First-principles data

When orthorhombic CoNiB [Aem2] is calculated with PET-OMat-S (machine-learned potential), the volume of the conventional unit cell is 208.2 Å³ and the number of formula units Z is 8. We ran MACE-MPA-0 (machine-learned potential) on B2 ZrRu [Pm-3m] and found that its unit cell volume (2 atoms) is 35.21 Å³ and its volume per atom is 17.60 Å³. We ran DFT-r2SCAN on rhombohedral BePtF₆ [R3̄] and found that its unit cell volume (hexagonal axes, Z = 3) is 244.3 Å³ and its volume per atom is 10.18 Å³. We ran DFT-HSE06 on monoclinic Sc₆Co₃As₂P [C2] and found that its unit-cell volume is 405.7 Å³ and its number of atoms in the cell is 24. We ran DFT-PBEsol on NaLi2Sb [Fm-3m] and found that its unit-cell volume is 310.2 Å³ and its number of atoms in the cell is 16. When InGaNSb [R3m] is calculated with DFT-PBE, the unit cell volume (hexagonal axes) is 269.7 Å³ and the number of atoms in the cell is 12. We ran DFT-PBEsol on tetragonal TaIrNiZn [I4̄m2] and found that its volume of the unit cell (8 atoms) is 109.6 Å³ and its volume per atom is 13.70 Å³. We ran DFT-PBE on NiAs-type NiTe [P63/mmc] and found that its unit cell volume is 75.26 Å³ and its number of formula units Z is 2.